First-principles data

[DFT-r2SCAN] Ta₂Mn (I4/mmm, No. 139): conventional cell volume = 92.97 Å³, number of atoms in the cell = 6
[r²SCAN+rVV10] YSbSe₃ (R3m, No. 160): conventional cell volume (hexagonal axes) = 415.2 Å³, number of atoms in the cell = 15
[DFT-r2SCAN] Gd₂MnFeC₄ (Pmc2₁, No. 26): conventional cell volume = 191.8 Å³, number of formula units Z = 2
[DFT-PBEsol] Hg₂Zn₃Se₄Te (R3m, No. 160): conventional cell volume (hexagonal axes, 30 atoms) = 783.0 Å³
[r²SCAN+U] CdNiFe₄O₈ (R3m, No. 160): conventional cell volume (hexagonal axes) = 470.4 Å³, number of atoms in the cell = 42
[DFT-r2SCAN] CaZrSn₂O₇ (C2, No. 5): conventional cell volume = 336.6 Å³, number of formula units Z = 2
[DFT-r2SCAN] Cs₄Nb₄Mo₃O₁₄ (P6̄, No. 174): conventional cell volume = 380.5 Å³, number of formula units Z = 1
[r²SCAN+D3(BJ)] TiBr3 (R-3): conventional cell volume (hexagonal axes) = 673.5 Å³, number of formula units Z = 6, volume per atom = 28.06 Å³
[DFT-PBE] NH₄BH₄ (F4̄3m, No. 216): conventional cell volume (40 atoms) = 406.8 Å³
[DFT-HSE06] Sn₃SiO₈ (P3, No. 143): conventional cell volume = 263.2 Å³, number of atoms in the cell = 12
[SCAN] K₂Be₂AsSb (P6̄m2, No. 187): conventional cell volume = 149.7 Å³, number of atoms in the cell = 6
[DFT (LDA)] MgGeZn₂S₂O₂ (Pmm2, No. 25): conventional cell volume = 141.6 Å³, number of atoms in the cell = 8
[SOGGA] Hf₃Ta₂SbN₆ (P3m1, No. 156): conventional cell volume (12 atoms) = 140.8 Å³, volume per atom = 11.74 Å³
[DFT-r2SCAN] MgSi (P2₁/m, No. 11): conventional cell volume = 226.9 Å³, number of formula units Z = 6, volume per atom = 18.91 Å³
[DFT-r2SCAN] LiBe₂AlSe₄ (Pc, No. 7): conventional cell volume (Z = 2) = 317.4 Å³
[DFT-PBEsol] Si₅Ge₃ (P4̄3m, No. 215): conventional cell volume = 167.5 Å³, number of atoms in the cell = 8